DFT results

r2SCAN+U run on K3CuO2 (P41212) finished: unit-cell volume = 487.9 Å³, number of formula units Z = 4
r²SCAN run on La6CoSn2 (Fm-3m) finished: unit-cell volume (Z = 4) = 1114 Å³, volume per atom = 30.95 Å³
SG4 run on YRhNiIn (Imm2) finished: unit-cell volume (Z = 2) = 137.5 Å³, volume per atom = 17.19 Å³
r²SCAN run on Ho4B6O15 (C2/c) finished: unit-cell volume (100 atoms) = 938.0 Å³